Nb-Co-In compound NbCo4In [F-43m, #216] by r²SCAN → cell volume 319.2 Å³, number of formula units Z 4
defect chalcopyrite HgAl2S4 by PET-OMat-S (machine-learned potential) → cell volume 327.2 Å³, number of formula units Z 2
CaCdBiF (calcium cadmium bismuth fluoride) [P4/nmm, #129] by r²SCAN → cell volume 182.2 Å³, number of formula units Z 2
LiIn5S4Se4 [P-42m] by PBEsol → cell volume (Z = 1) 363.8 Å³
BeZnS2 (beryllium zinc sulfide) [Cm, #8] by PET-MAD-S 1.6 (machine-learned potential) → cell volume (8 atoms) 135.8 Å³
Bi3O2SCl3 [Pm, #6] by r²SCAN+rVV10 → cell volume (9 atoms) 192.4 Å³
antifluorite Rb2Se [Fm-3m] by PET-MAD-S 1.6 (machine-learned potential) → cell volume (Z = 4) 518.9 Å³
LiCuIn2Se4 [I-4] by r²SCAN+rVV10 → cell volume 398.7 Å³, number of formula units Z 2
Ag-Al compound AgAl [Pmmn, #59] by PBE → cell volume 67.38 Å³, number of atoms in the cell 4, volume per atom 16.85 Å³
NaGaGe (sodium gallium germanide) [P6_3/mmc, #194] by r²SCAN → cell volume (Z = 2) 140.0 Å³
W3ReN8 [P-6m2] by r²SCAN → cell volume (12 atoms) 114.0 Å³
Cu5AgP2 (copper silver phosphide) [P4/nmm, #129] by r²SCAN+rVV10 → cell volume (Z = 6) 649.4 Å³
SnGeO4 [Cmmm, #65] by TPSS → cell volume 132.5 Å³, number of formula units Z 2
ScFeC2 (scandium iron carbide) [P4/nmm, #129] by WC → cell volume 79.73 Å³, number of atoms in the cell 8
BiInTa2O8 (bismuth indium tantalum oxide) [P-1, #2] by r²SCAN → cell volume (24 atoms) 306.0 Å³, volume per atom 12.75 Å³
MgZnCdS2Se [Cc] by HSE06 → cell volume (Z = 4) 567.1 Å³
Li2PdSiO4 [P4/nmm, #129] by r²SCAN → cell volume 184.5 Å³, number of formula units Z 2
VBO4 [P2_1/c, #14] by r²SCAN → cell volume (24 atoms) 319.7 Å³
ThCr2Si2-type BaRu2As2 by r²SCAN → cell volume (10 atoms) 214.8 Å³, volume per atom 21.48 Å³
zinc molybdate [C2/m, #12] by r²SCAN → cell volume 643.2 Å³, number of atoms in the cell 48
rock-salt SrS [Fm-3m] by rSCAN → cell volume (Z = 4) 219.9 Å³
RbMnAsCl6 [P312, #149] by r²SCAN+U+rVV10 → cell volume (9 atoms) 265.0 Å³
Rb2CuAuF6 (rubidium copper gold fluoride) [I4/mmm, #139] by r²SCAN → cell volume (20 atoms) 322.8 Å³
PtBrCl [R-3m, #166] by r²SCAN+rVV10 → cell volume (hexagonal axes) 1354 Å³, number of atoms in the cell 54